Calculated properties

r²SCAN run on tetragonal Pd₁₂Cu₃Al intermetallic in P4/mmm finished: color coordinate L* = 85, redness (a*) = 1, b* (CIELAB color) = 3, C*ab = 3